Within r2SCAN+rVV10, KTbGeS4 [P21] (remark: 4f levels left out) is found to have a convex hull distance ΔE_hull of 0.0 meV atom⁻¹ and a calculated density of 3.80 g/cm³.